{"compound": "orthorhombic V2CuRuNi2Ga2", "space_group": "C222, No. 21", "method": "PBEsol", "lattice constant a [Å]": 5.359, "lattice constant b [Å]": 6.846, "lattice constant c [Å]": 5.380, "density [g/cm³]": 8.805, "mean distance to the nearest neighbour [Å]": 2.513}
{"compound": "rock-salt ThN", "space_group": "Fm-3m", "observed": "a = 5.159 Å (fcc)", "method": "r2SCAN0", "lattice constant a [Å]": 5.150}
{"compound": "ZrTi2MoN4", "space_group": "R3m", "method": "r²SCAN", "lattice constant a [Å]": 3.075, "lattice constant c [Å]": 30.17, "density [g/cm³]": 6.836, "mean distance to the nearest neighbour [Å]": 2.154, "shortest distance from Zr to its first shell of neighbours [Å]": 2.237, "longest distance from Zr to its first shell of neighbours [Å]": 2.240}
{"compound": "cubic ScAgCd2", "space_group": "Fm-3m, No. 225", "system": "ε_biax = +0.8% in the (111) plane", "method": "r²SCAN", "lattice constant a [Å]": 6.828, "density [g/cm³]": 7.881, "mean distance to the nearest neighbour [Å]": 2.929, "shortest distance from Cd to its first shell of neighbours [Å]": 2.925, "longest distance from Cd to its first shell of neighbours [Å]": 2.967, "strain normal to the (111) plane [%]": -0.407}